{"compound": "Bi3Sb2Te", "space_group": "P-3m1", "method": "PBEsol", "volume of the unit cell (Z = 1) [Å³]": 189.7, "volume per atom [Å³]": 31.62}
{"compound": "Ag3As11", "space_group": "Cm", "method": "MACE-MPA-0 (machine-learned potential)", "volume of the unit cell [Å³]": 720.4, "number of atoms in the cell": 28, "volume per atom [Å³]": 25.73}
{"compound": "Ba2ZnHfSe5", "space_group": "Cmc2_1", "method": "r2SCAN+rVV10", "volume of the unit cell [Å³]": 994.3, "number of formula units Z": 4}
{"compound": "AgTlTe2", "space_group": "I-4m2", "method": "r2SCAN", "volume of the unit cell [Å³]": 239.8, "number of atoms in the cell": 8}
{"compound": "K2Ba2GaGe2", "space_group": "Pm", "method": "r2SCAN", "volume of the unit cell (14 atoms) [Å³]": 593.6, "volume per atom [Å³]": 42.40}
{"compound": "Ba2RuNbO6", "space_group": "I4_1/amd", "method": "r2SCAN", "volume of the unit cell (80 atoms) [Å³]": 1071}
{"compound": "Zr3C", "space_group": "Immm", "method": "HSEsol", "volume of the unit cell [Å³]": 150.2, "number of atoms in the cell": 8}
{"compound": "La2TeSeS", "space_group": "P2/m", "method": "LDA", "volume of the unit cell (10 atoms) [Å³]": 319.2}
{"compound": "cubic perovskite BaNbO3", "space_group": "Pm-3m", "method": "rSCAN", "volume of the unit cell (Z = 1) [Å³]": 70.03}
{"compound": "ScZr3Be2B6", "space_group": "P6/mmm", "method": "r2SCAN", "volume of the unit cell [Å³]": 131.3, "number of formula units Z": 1}
{"compound": "Pt3GeSi2", "space_group": "C222", "method": "r2SCAN", "remark": "doubtful", "volume of the unit cell (Z = 2) [Å³]": 192.2, "volume per atom [Å³]": 16.01}
{"compound": "Sr2ZrTiO6", "space_group": "P4/mmm", "method": "CHGNet 0.3.0+D3(BJ) (machine-learned potential)", "volume of the unit cell [Å³]": 132.8, "number of atoms in the cell": 10}
{"compound": "YCo2BSi", "space_group": "I4mm", "method": "r2SCAN+rVV10", "volume of the unit cell [Å³]": 127.5, "number of formula units Z": 2}
{"compound": "Er5Au2Sb", "space_group": "I4/mcm", "method": "r2SCAN", "volume of the unit cell [Å³]": 813.1, "number of formula units Z": 4}
{"compound": "Sr2CuTiO5", "space_group": "P4/mmm", "method": "r2SCAN", "volume of the unit cell [Å³]": 114.9, "number of atoms in the cell": 9}
{"compound": "AsSeS", "space_group": "C2/m", "method": "r2SCAN+rVV10", "volume of the unit cell (Z = 4) [Å³]": 271.8}
{"compound": "In3GaAlP5", "space_group": "R3m", "method": "PBEsol", "volume of the unit cell (hexagonal axes) [Å³]": 698.4, "number of formula units Z": 3}
{"compound": "CeCu4Si3", "space_group": "P4/mmm", "method": "r2SCAN", "volume of the unit cell [Å³]": 122.6, "number of atoms in the cell": 8}
{"compound": "LuSb3Se6", "space_group": "P2_1/c", "method": "r2SCAN+rVV10", "volume of the unit cell (40 atoms) [Å³]": 1126}
{"compound": "SrLaPt10", "space_group": "Pmmm", "method": "r2SCAN", "volume of the unit cell (12 atoms) [Å³]": 224.3}
{"compound": "La2Co3Si5", "space_group": "Ibam", "method": "r2SCAN", "volume of the unit cell [Å³]": 645.6, "number of atoms in the cell": 40}
{"compound": "TaTi2C3", "space_group": "Immm", "method": "PET-MAD-S 1.6 (machine-learned potential)", "volume of the unit cell [Å³]": 126.4, "number of formula units Z": 2}
{"compound": "Li2Sc2TiRu3O12", "space_group": "P1", "method": "SevenNet-l3i5 (machine-learned potential)", "volume of the unit cell [Å³]": 207.8, "number of atoms in the cell": 20}
{"compound": "Na2CsNbO4", "space_group": "I-42m", "method": "PBEsol", "volume of the unit cell [Å³]": 282.9, "number of formula units Z": 2}